SrAl2Ge2 (P-3m1, no. 164) by HSE06 + spin-orbit coupling -> undoped Seebeck coefficient (a, 300 K) -90 μV/K, undoped Seebeck coefficient (a, 600 K) -102 μV/K, undoped Seebeck coefficient (a, 900 K) -109 μV/K, undoped Seebeck coefficient (c, 300 K) 18 μV/K, undoped Seebeck coefficient (c, 600 K) 47 μV/K, undoped Seebeck coefficient (c, 900 K) 62 μV/K
Pa-3 CoS2(100)/F-43m GaP(100) interface by r2SCAN+rVV10 -> shortest distance across 2.58 Å, interface dipole -0.06 eV
SbO2F (Cc, no. 9), interstitial H by HSE06 (remark: further charges may be stable) -> transition level above valence band (+1/0) 3.18 eV, transition level below conduction band (+1/0) 0.05 eV
Pnma Fe3C(110) on P4/nmm NaMgAs(001) by r2SCAN+rVV10 with HSE06 band edges (remark: this method failed a lab check: a barrier's change between two metals on one substrate) -> electron barrier 0.412 eV, hole barrier 1.34 eV
La5Co2Te (I4/mcm, no. 140) by r2SCAN -> sizes of spin moments (with spin-orbit coupling, Co) 0.77 μB, net spin moment (with spin-orbit coupling) 0.15 μB per formula unit
CaY2ZrAs4 (P2/m, no. 10) by r2SCAN -> interband ε2 (0.5 eV) 6.7, interband ε2 (0.75 eV) 2.4, interband ε2 (1 eV) 9.8, interband ε2 (1.25 eV) 15, interband ε2 (1.5 eV) 13, interband ε2 (2 eV) 12
Y2ZnS (Cmcm, no. 63) by r2SCAN -> resistivity times mean free path along worst axis 30.4 ×10⁻¹⁶ Ω m²
KCrUO6(NO3) (P21/c, no. 14) by r2SCAN -> hole mass (along c) 6.8 m_e, hole mass (along b) 7.0 m_e, hole mass (normal to the bc plane) 14 m_e